{"compound": "Fe₅Ga intermetallic", "space_group": "C2/m, monoclinic", "method": "HSE06", "volume of the conventional unit cell [Å³]": 151.9, "number of formula units Z": 2}
{"compound": "Rb3YCl6", "space_group": "R-3", "method": "HSE03", "unit cell volume (hexagonal axes) [Å³]": 1090, "number of formula units Z": 3, "volume per atom [Å³]": 36.35}
{"compound": "LaZn₃Si₂ (lanthanum zinc silicide)", "space_group": "P6/mmm, hexagonal", "method": "r2SCAN", "volume of the unit cell [Å³]": 108.7, "number of atoms in the cell": 6}
{"compound": "Hg₂K₂PSb", "space_group": "P6̄m2, hexagonal", "method": "PBE", "unit cell volume [Å³]": 199.7, "number of atoms in the cell": 6}